Ge (P43212) was studied in LDA, where its cell volume V (12 atoms) equals 244.1 Å³.

Within PET-OMAD-S (machine-learned potential), orthorhombic copper aluminum selenide (CuAlSe2) (Pmn2_1) is found to have a unit-cell volume of 171.7 Å³ and a number of formula units Z of 2.

SrCuMgF6 (P-31c) was studied in r2SCAN, where its volume of the conventional unit cell equals 249.3 Å³ and its number of formula units Z equals 2.

orthorhombic Li2BC11 (Pmm2) was studied in r2SCAN, where its unit cell volume (14 atoms) equals 122.6 Å³.

orthorhombic V4IrPtB4 (Pmmm) was studied in r2SCAN, where its cell volume V (10 atoms) equals 102.1 Å³.

Within r²SCAN+rVV10, triclinic C13H13N5O (P-1) is found to have a unit cell volume of 552.3 Å³ and a number of atoms in the cell of 64.

Within r2SCAN, hexagonal Lu5Pb3 (P6_3/mcm) is found to have a conventional cell volume (Z = 2) of 432.5 Å³ and a volume per atom of 27.03 Å³.

rhombohedral strontium yttrium tantalate (Sr2YTaO6) (R-3) was studied in r²SCANh, where its cell volume V (hexagonal axes) equals 422.4 Å³ and its number of formula units Z equals 3.